First-principles data

SrNiCuSi (space group No. 186) by TPSS => density of states within about 0.4 eV of the Fermi level 0.475 states/eV per atom
Ba₃NbO₆ (space group No. 1) by DFT (r2SCAN) => nearest neighbours (Nb–O) 1.90 Å, nearest neighbours (Ba–O) 2.57 Å
Cr₄TiSe₈ (space group No. 164) by DFT (r2SCAN) => formation energy -0.9 eV/atom
YPt₂Ge₂(0 0 1) (space group No. 129), Ge-terminated, with 2 Pt beneath by DFT (r2SCAN) => work function 4.5 eV
Y₃MnTe (space group No. 11) by r²SCAN+rVV10 => shear modulus 31.7 GPa, Young's modulus 80.2 GPa, Poisson ratio 0.27, density 5.51 g/cm³, hydrostatic bulk modulus 57.1 GPa, universal anisotropy index 0.33
Sc₂Zn₃Ga₃ (space group No. 47) by DFT (r2SCAN) => elastic constant (C44) 69.4 GPa, elastic constant (C55) 72.1 GPa, elastic constant (C66) 67.7 GPa
CaCuF₄ (space group No. 140) by DFT (r2SCAN) => largest spin moment within a sphere 0.77 μB, best other order less best altermagnet -1.8 meV per magnetic atom
AgSb₀.₅Nb₀.₅O₃/SrSnO₃ heterojunction grown on KTaO₃(001) by a dielectric-dependent hybrid + spin-orbit coupling (remark: this method failed a lab check: barrier for electrons) => electron barrier from the first layer into the second 0.357 eV
MnN₂F₂ (space group No. 12) by r²SCAN+rVV10 => mean field temperature 10 K, Curie Weiss temperature 10 K
Ba₂Sr₂Bi₂O (space group No. 139) by r²SCAN+rVV10 => rms displacement at 298 K (O, c) 0.209 Å, rms displacement at 298 K (O, perpendicular to c) 0.093 Å
Cu₂ZnPbSe₄ (space group No. 82), at 6 GPa by PET-OMat-S (machine-learned potential) => lowest optical phonon at the zone centre (negative if imaginary) 47.09 cm⁻¹
Cs2HfO3 (space group Cmcm) by DFT (r2SCAN) => lowest optical phonon at the zone centre (negative if imaginary) 43.53 cm⁻¹, mean electronic relative permittivity 3.280, long-wavelength refractive index (mean over directions) 1.811
YPdAu (space group No. 107) by DFT (r2SCAN) => interband ε2 (0.5 eV) 14, interband ε2 (0.75 eV) 21, interband ε2 (1 eV) 29, interband ε2 (1.25 eV) 26, interband ε2 (1.5 eV) 23, interband ε2 (2 eV) 7.8
NiRuRh (space group No. 44) by DFT (r2SCAN) => formation energy 0.1 eV/atom
AgC2N3 (space group P3121) by r²SCAN+rVV10 => electron density of states mass 1.3 m_e, effective density of conduction states at 300 K 3.7e+19 per cm³, distance to the next conduction band 0.38 eV, hole mass 4.5 m_e, hole density of states mass 8.9 m_e, effective density of valence states at 300 K 6.6e+20 per cm³
HfTa3Mn8 (space group P3m1) by DFT (r2SCAN) => resistivity times mean free path along worst axis 46.2 ×10⁻¹⁶ Ω m², spin polarisation of current 9 %